Calculated properties

Cu2InAlS4 (Fmm2)
functional: HSE
cell volume V (32 atoms): 638.0 Å³

ordered Cd0.5Zn0.5S (No. 156)
functional: GGA-PBEsol
cell volume (8 atoms): 175.8 Å³

GeBi2SeTe3 (Imm2)
functional: PET-OMat-S (machine-learned potential)
cell volume (Z = 2): 494.6 Å³

Na3B3O4(OH)4 (No. 9)
functional: r²SCAN
unit-cell volume (72 atoms): 675.4 Å³

Mo2IrCo5 (Amm2)
functional: r²SCAN
conventional cell volume: 192.5 Å³
number of atoms in the cell: 16

Hf2RhCu3 intermetallic (No. 99)
functional: GGA-PBEsol
conventional cell volume: 89.76 Å³
number of atoms in the cell: 6

Sr2TiSnO6 (P4/mmm)
functional: PET-OMAD-S+D3(BJ) (machine-learned potential)
volume of the unit cell (Z = 1): 123.4 Å³

SrCaFeBiO6 (F-43m)
functional: MACE-MPA-0 (machine-learned potential)
remark: not the ground state
unit cell volume (Z = 4): 546.9 Å³
volume per atom: 13.67 Å³